Simulation summary

r²SCAN predicts that Cr3TeBr7 in P3m1 has a conventional cell volume (11 atoms) of 312.6 Å³.

GGA-PBEsol predicts that orthorhombic Pb₃SnS₃Se in No. 47 has a unit cell volume (8 atoms) of 207.1 Å³.

r²SCAN predicts that monoclinic Cu₄Ru₂Si in No. 8 has a cell volume of 1697 Å³ and a number of formula units Z of 20.

r²SCAN gives orthorhombic ThSbS in No. 71 a cell volume V of 334.8 Å³, a number of formula units Z of 4 and a volume per atom of 27.90 Å³.

PET-OMat-S (machine-learned potential) predicts that LaCoPb2 in Cmcm has a volume of the unit cell (Z = 4) of 414.2 Å³.

r²SCAN predicts that CaVO2H in P4/mmm has a volume of the unit cell (Z = 1) of 52.64 Å³ and a volume per atom of 10.53 Å³.

HSE06+D3 gives monoclinic NbSe₂Cl₂ in No. 12 a unit cell volume of 472.3 Å³ and a number of formula units Z of 4.

r²SCAN predicts that Sr2LaGaS5 in Pnma has a volume of the conventional unit cell of 901.4 Å³ and a number of atoms in the cell of 36.

PET-OMat-S (machine-learned potential) gives Ca2SnS4 in Pbam a volume of the conventional unit cell of 325.6 Å³ and a number of atoms in the cell of 14.

HSE predicts that hexagonal Ru₃LaB₂ in No. 191 has a volume of the conventional unit cell of 80.18 Å³ and a number of formula units Z of 1.

PET-OMat-S (machine-learned potential) gives LaIr3Rh2 in P6/mmm a unit-cell volume (6 atoms) of 107.2 Å³.

r²SCAN predicts that rhombohedral GaZn₂Pd₄Ca in No. 166 has a unit cell volume (hexagonal axes) of 398.2 Å³, a number of atoms in the cell of 24 and a volume per atom of 16.59 Å³.

r²SCAN gives tetragonal Ga₂AgLiS₄ in No. 121 a unit cell volume (Z = 2) of 329.4 Å³.

r²SCAN gives tetragonal Hg₃Pd₂Na₃ in No. 122 a conventional cell volume (32 atoms) of 637.8 Å³.

BEEF-vdW predicts that A15 Cr₃Si has a unit-cell volume (Z = 2) of 91.83 Å³.

HSE predicts that hexagonal IrCsSe₂ in No. 194 has a conventional cell volume (Z = 2) of 201.6 Å³.

AM05 gives cubic InZnSc₂ in No. 225 a conventional cell volume of 319.8 Å³, a number of atoms in the cell of 16 and a volume per atom of 19.99 Å³.

HISS predicts that monoclinic Ga₂ScZr₆C₃ in No. 12 has a unit cell volume of 416.4 Å³ and a number of atoms in the cell of 24.

EAM (force field) gives monoclinic AgAu₃Pd₄ in No. 12 a cell volume V (16 atoms) of 252.8 Å³.

r²SCAN predicts that BeHgGe2P4 in Fmm2 has a unit-cell volume of 629.8 Å³ and a number of atoms in the cell of 32.

r²SCAN predicts that B2 MnNi in No. 221 has a unit cell volume of 24.88 Å³ and a number of formula units Z of 1.

r²SCAN predicts that tetragonal ThSb₂ in No. 129 has a unit cell volume (Z = 2) of 179.0 Å³ and a volume per atom of 29.84 Å³.

WC gives orthorhombic Nb₂GeSe in No. 44 a conventional cell volume (8 atoms) of 141.3 Å³ and a volume per atom of 17.66 Å³.

OFR2 gives full-Heusler Fe₂TiSi a volume of the unit cell (16 atoms) of 178.4 Å³ and a volume per atom of 11.15 Å³.

MACE-MPA-0 (machine-learned potential) predicts that rhombohedral SnZn₂GeO₆ in No. 146 has a unit cell volume (hexagonal axes) of 324.4 Å³ and a number of formula units Z of 3.

r2SCAN+rVV10 gives rhombohedral AlBiO₃ a volume of the conventional unit cell (hexagonal axes) of 329.7 Å³ and a number of atoms in the cell of 30.

r²SCAN predicts that monoclinic CuSi₂P₃ in No. 9 has a unit-cell volume of 427.4 Å³ and a number of formula units Z of 4.

PET-OMat-S+D3(BJ) (machine-learned potential) gives monoclinic AlIn₄N₅ in No. 8 a unit-cell volume of 290.4 Å³ and a number of formula units Z of 2.

GGA-PBEsol predicts that InGaP2 in Cm has a unit cell volume of 541.8 Å³, a number of formula units Z of 6 and a volume per atom of 22.58 Å³.

GGA-PBEsol gives monoclinic WMoV₄O₁₆ in No. 5 (remark: doubtful: it relaxed to a cell whose proportions differ from the given one's by over 8%) a unit cell volume of 563.1 Å³ and a number of formula units Z of 2.

rigid-ion Morse (force field) predicts that trigonal ordered Sn₀.₂₅Si₀.₇₅O₂ in No. 143 has a conventional cell volume of 221.9 Å³, a number of atoms in the cell of 12 and a volume per atom of 18.49 Å³.

GGA-PBEsol predicts that tetragonal NiLa₂SiO₆ in No. 123 (remark: not the ground state) has a unit cell volume of 107.6 Å³ and a number of atoms in the cell of 10.